{"formula": "Heusler InMnNi2", "xc": "WC", "magnetic moment per formula unit [μB]": 4.25}
{"formula": "AuPd5Eu2H", "sg": "Pmmm", "xc": "r²SCAN", "net moment [μB per formula unit]": 13.38}
{"formula": "Be2MgP2", "sg": "P-3m1", "xc": "r2SCAN+rVV10", "net magnetic moment per formula unit [μB]": 0.00}
{"formula": "RhSr2H6", "sg": "Fm-3m", "xc": "r²SCAN", "magnetic moment per formula unit [μB]": 0.00}
{"formula": "NbRe", "sg": "Pm-3m", "xc": "GGA-PBE", "total spin moment [μB/formula unit]": 0.00}
{"formula": "AlPt2La", "sg": "R-3m", "xc": "GGA-PBE", "total spin moment per formula unit [μB]": 0.00}
{"formula": "Cr5Ge3", "sg": "Cc", "xc": "r²SCAN", "total spin moment per formula unit [μB]": 0.00}
{"formula": "NiCo3", "sg": "Pm-3m", "xc": "HSE", "total magnetic moment [μB per formula unit]": 6.20}
{"formula": "Al3Ca2NaSi3", "sg": "P-62m", "xc": "r²SCAN", "total magnetic moment [μB per formula unit]": 0.00}
{"formula": "Cs2PdSe4", "sg": "I-42d", "xc": "r2SCAN+rVV10", "total spin moment per formula unit [μB]": 0.00}
{"formula": "MoIn6O12", "sg": "R-3", "xc": "HSE", "total spin moment per formula unit [μB]": 0.00}
{"formula": "K9Pb", "sg": "P63/m", "xc": "r²SCAN", "net moment [μB/formula unit]": 0.8}
{"formula": "Ti10Si3As3", "sg": "P-62m", "xc": "r²SCAN", "total magnetic moment [μB/formula unit]": 0.00}
{"formula": "spinel FeCr2S4", "sg": "Fd-3m", "xc": "vdW-DF3-opt2", "total spin moment [μB/formula unit]": 2.01}
{"formula": "Co4MoHf5", "sg": "P4/mmm", "xc": "r²SCAN", "remark": "another spin order may be lower", "total magnetic moment per formula unit [μB]": 3.33}
{"formula": "Y2CICl", "sg": "P321", "xc": "r2SCAN+rVV10", "magnetic moment per formula unit [μB]": 0.00}
{"formula": "GaCoBaN2", "sg": "P1", "xc": "r²SCAN", "remark": "the magnetic order is undecided", "net moment per formula unit [μB]": 0.00}
{"formula": "MgZrH4", "sg": "P4/mmm", "xc": "r²SCAN", "magnetic moment [μB per formula unit]": 0.00}
{"formula": "PbMnO3", "sg": "P63mc", "xc": "r²SCAN", "magnetic moment per formula unit [μB]": 0.00}
{"formula": "Ga22Pt4Ir7Li11", "sg": "R-3m", "xc": "r²SCAN", "net magnetic moment [μB/formula unit]": 0.00}
{"formula": "TlGeI2Br", "sg": "Cm", "xc": "r2SCAN+rVV10", "total spin moment per formula unit [μB]": 0.00}
{"formula": "MnSeO3", "sg": "R3c", "xc": "r2SCAN+U", "net magnetic moment per formula unit [μB]": 0.00}
{"formula": "TiZrCs5F13", "sg": "P3m1", "xc": "r²SCAN", "magnetic moment [μB per formula unit]": 0.00}
{"formula": "ZnSm2Si", "sg": "P4/mmm", "xc": "DFT-LDA", "remark": "another spin order may be lower", "magnetic moment per formula unit [μB]": 11.63}